PdAgCuS4 (Imma, no. 74) by PBEsol+DMFT -> largest long-lived d-shell local moment in the paramagnetic state 0.012 μ_B, largest instantaneous d-electron local moment 0.958 μ_B, QP mass enhancement 1.003
Zr2TaNbGe2 (Immm, no. 71), -3% (001) biaxial strain by PBEsol+DMFT -> largest long-lived d-shell local moment in the paramagnetic state 0.000 μ_B, largest instantaneous d-electron local moment 1.688 μ_B, QP mass enhancement 1.024
Nb2Co7 (C2/m, no. 12), 15 GPa by PBEsol+DMFT -> largest long-lived d-shell local moment in the paramagnetic state 0.337 μ_B, largest instantaneous d-electron local moment 1.737 μ_B, QP mass enhancement 1.513